{"formula": "tetragonal TiTaMnRu intermetallic", "sg": "#99", "xc": "r2SCAN", "volume of the conventional unit cell [Å³]": 57.32, "number of atoms in the cell": 4}
{"formula": "tetragonal Fe2BaPAs", "sg": "#107", "xc": "PET-OMat-S (machine-learned potential)", "volume of the conventional unit cell (10 atoms) [Å³]": 191.8}
{"formula": "trigonal TbCuTe2 (terbium copper telluride)", "sg": "#156", "xc": "rev-vdW-DF2", "volume of the conventional unit cell (Z = 1) [Å³]": 112.1}
{"formula": "monoclinic PbGeS2Se2", "sg": "#12", "xc": "rVV10", "volume of the conventional unit cell (Z = 2) [Å³]": 283.2, "volume per atom [Å³]": 23.60}
{"formula": "hexagonal CdGeAs4N2", "sg": "#187", "xc": "MACE-MPA-0 (machine-learned potential)", "remark": "doubtful: it relaxed to a cell whose proportions differ from the given one's by over 8%", "volume of the conventional unit cell [Å³]": 160.2, "number of atoms in the cell": 8}
{"formula": "cubic InAs", "sg": "#216", "xc": "PET-OMat-S (machine-learned potential)", "volume of the conventional unit cell [Å³]": 237.4, "number of atoms in the cell": 8}
{"formula": "tetragonal TaVMoRu intermetallic", "sg": "#99", "xc": "r2SCAN-L", "volume of the conventional unit cell [Å³]": 60.95, "number of atoms in the cell": 4, "volume per atom [Å³]": 15.24}
{"formula": "LaPt", "sg": "Cmcm", "xc": "r2SCAN", "volume of the conventional unit cell (8 atoms) [Å³]": 202.2}
{"formula": "Ca2Cu3PdGe2P2", "sg": "C2", "xc": "r2SCAN", "volume of the conventional unit cell [Å³]": 333.0, "number of formula units Z": 2, "volume per atom [Å³]": 16.65}
{"formula": "NbW2Mo3", "sg": "Cmm2", "xc": "r2SCAN", "volume of the conventional unit cell [Å³]": 193.3, "number of formula units Z": 2, "volume per atom [Å³]": 16.11}
{"formula": "orthorhombic ordered HfSi0.5Ge0.5O4", "sg": "#21", "xc": "PBE", "volume of the conventional unit cell [Å³]": 289.0, "number of atoms in the cell": 24}
{"formula": "cubic RuSeS", "sg": "#198", "xc": "r2SCAN", "volume of the conventional unit cell [Å³]": 195.5, "number of formula units Z": 4, "volume per atom [Å³]": 16.29}
{"formula": "tetragonal NbCo2Si2 (niobium cobalt silicide)", "sg": "#139", "xc": "PBE", "volume of the conventional unit cell (10 atoms) [Å³]": 128.6, "volume per atom [Å³]": 12.86}
{"formula": "LuCuTe2", "sg": "P3m1", "xc": "r2SCAN", "volume of the conventional unit cell (Z = 1) [Å³]": 109.4, "volume per atom [Å³]": 27.34}
{"formula": "hexagonal HfMoC2 (hafnium molybdenum carbide)", "sg": "#194", "xc": "HSE06", "volume of the conventional unit cell [Å³]": 88.32, "number of atoms in the cell": 8}
{"formula": "MgAgZnSb", "sg": "F-43m", "xc": "SevenNet-l3i5 (machine-learned potential)", "volume of the conventional unit cell (16 atoms) [Å³]": 341.6}